DFT results

Q: What does r2SCAN meta-GGA give for PtGe2 on c-BN(001)?
A: The specific interfacial energy is 4.55 J m⁻².

Task: estimate the r2SCAN+rVV10 result for As2TeSe6 in C2/m, monoclinic (for T = 300 K).
Answer: v_median of heat carriers along the axis of smallest κ 1.1 km s⁻¹ and median relaxation time τ of the heat carriers in the most thermally resistive direction 29 ps

Q: What does HSE06 hybrid DFT give for SrCaGe in F-43m?
A: The elastic stiffness c44 is 15.79 GPa, the Poisson's ratio ν_H in the Hill approximation is 0.238, the polycrystalline longitudinal elastic wave velocity v_l is 4.390 km s⁻¹, the polycrystalline transverse sound velocity is 2.574 km s⁻¹ and the Debye characteristic temperature from elastic data is 261.3 K.

Q: What does r2SCAN+U give for LuMoO4 (1 1 -1) in C2/c, monoclinic (top layer half a plane of O, then Mo)?
A: The E_surf is 1.18 J m⁻².

Q: What does r2SCAN+rVV10 give for Tl3AmS3 in P2_1/m, monoclinic?
A: The occupation n_6s per Tl atom is 1.8, the Tl 6s-band center vs. E_F (occupied states) is -4.94 eV, the occupation n_6p per Tl atom is 1.0, the occupation n_6d per Am atom is 2.0, the occupation n_5f per Am atom is 6.4 and the Am 5f-band center vs. E_F (occupied states) is -0.86 eV.

Q: What does r2SCAN meta-GGA give for Ta6Mo5Si in Immm, orthorhombic?
A: The ⟨V_Bader⟩(Ta) is 15.3 Å3, the ⟨V_Bader⟩(Mo) is 17.6 Å3 and the ⟨V_Bader⟩(Si) is 17.9 Å3.

Task: estimate the r2SCAN+U result for BaNi2(PO4)2 in R-3, rhombohedral.
Answer: compression modulus 82 GPa

Q: What does r2SCAN+U shifted to the HSE06 gap give for SrTi4O8 in C2/m, monoclinic?
A: The computed onset energy in excess of the band gap E_g is 0.29 eV, the lowest photon energy with direct absorption coefficient α_dir ≥ 10 μm⁻¹ is 1.70 eV, the absorption coefficient at 589 nm from direct transitions is 12 per μm and the theoretical maximum power conversion efficiency of a 0.5 μm thick solar cell from direct absorption is 22.0 %.

Task: estimate the r2SCAN meta-GGA result for Hf2W7 in P-3m1, trigonal (-2% isotropic strain within the (0001) plane).
Answer: a 4.472 Å, c-axis length 8.565 Å, volumetric mass density 18.40 g/cm^3, average distance from each atom to its closest neighbor 2.733 Å, min. Hf–1NN distance 2.748 Å and longest center-to-vertex distance in the Hf coordination polyhedron 3.203 Å

Task: estimate the r2SCAN+rVV10 result for MgHg2Te3 in Cc, monoclinic.
Answer: vibrational free energy at 50 K 17 meV/atom, vibrational free energy at 200 K -26 meV/atom, vibrational free energy at 298 K -72 meV/atom, vibrational free energy at 600 K -255 meV/atom and vibrational free energy at 1000 K -558 meV/atom

Q: What does HSE06 hybrid DFT give for LiTl2TiCl6 in C2/m, monoclinic?
A: The largest absolute integrated magnetization in any Ti atomic sphere is 0.81 μ_B.

Task: estimate the r2SCAN meta-GGA result for BaZn2 (2 0 -1) in C2/c, monoclinic (top layer Zn, then Ba).
Answer: direction-averaged surface stress (tensile positive) 0.9 N/m

Q: What does linear response in r2SCAN give for CaMg4Zn2 in P42/mnm?
A: The electron-phonon coupling parameter λ_el-ph is 0.43.

Q: What does r2SCAN+rVV10 give for a neutral Hf vacancy in HfS2 in R-3m (Hf-rich)?
A: The net magnetic moment change Δμ is 0.0 μ_B.

Task: estimate the r2SCAN+rVV10 result for Cs2LiEuBr6 in Fm-3m, cubic.
Answer: computed bandgap 0.17 eV

Q: What does r2SCAN+rVV10 with HSE06 band edges give for a cubic Ir(111)/monoclinic CaGa4O7(100) Schottky contact (remark: this method failed a lab check: a barrier's change between two metals on one substrate)?
A: The n-type SBH is 1.84 eV and the p-type SBH is 2.64 eV.

Task: estimate the r2SCAN meta-GGA result for Nb6GaGe in Pm-3, cubic.
Answer: free-carrier plasma frequency 3.97 eV, rms Fermi velocity ⟨v_F²⟩^(1/2) 2.67 ×10⁵ m/s and λ × ρ_0 9.05 ×10⁻¹⁶ Ω m²

Q: What does r2SCAN meta-GGA give for Y2Ir3ZnGa4 in P-4m2, tetragonal?
A: The occupation n_4s per Ga atom is 1.2, the Ga 4s-band center vs. E_F (occupied states) is -7.26 eV, the occupation n_4p per Ga atom is 2.3 and the Ga 4p-band center vs. E_F (occupied states) is -3.59 eV.

Task: estimate the r2SCAN meta-GGA result for a neutral vacant Pt site (Va(Pt)) in Sc4CoPt3 in Pmmm, orthorhombic (platinum-rich environment).
Answer: E_f 2.39 eV

Q: What does r2SCAN meta-GGA give for InO in I4/mmm, tetragonal (for T = 300 K)?
A: The median free path ℓ of the phonons that carry heat is 120 nm, the median group velocity of heat-carrying phonons is 2.7 km s⁻¹ and the median phonon lifetime (heat-carrying modes) is 42 ps.

Q: What does PET-OMAD-S (machine-learned potential) give for AgTl3P2Se2 in P-4m2, tetragonal?
A: The softest optical mode frequency at q = 0 (negative if unstable) is 34.22 1/cm, the directionally averaged lattice thermal conductivity κ_L at room temperature is 4.374 W m⁻¹ K⁻¹, the lattice thermal conductivity κ_⊥ (normal to c) at room temperature is 4.893 W m⁻¹ K⁻¹, the c-axis component of the lattice thermal conductivity tensor at room temperature is 3.337 W m⁻¹ K⁻¹ and the lattice thermal conductivity (κ_xx + κ_yy + κ_zz)/3 at room temperature with one isotope per element is 4.402 W m⁻¹ K⁻¹.

Task: estimate the DFT (PBEsol) result for Ti3Co2Cu2 in I4/mmm, tetragonal (3 GPa).
Answer: a 2.964 Å, c-axis length 20.14 Å, volumetric mass density 7.294 g/cm^3, average distance from each atom to its closest neighbor 2.510 Å, min. Co–1NN distance 2.486 Å and longest center-to-vertex distance in the Co coordination polyhedron 2.964 Å

Q: What does DFT (PBE) give for hcp Mg in P63/mmc (remark: the same as without the splitting, since it has no polar mode)?
A: The top Γ-point phonon frequency ν_max with the long-range dipole-dipole (LO-TO) correction is 248 1/cm.

Task: estimate the r2SCAN meta-GGA result for La5O4(TeO3)2Cl3 in C2/m, monoclinic.
Answer: b-axis hole effective mass 1.3 mₑ and hole band mass in a direction inclined at 3° to [100] 8.8 mₑ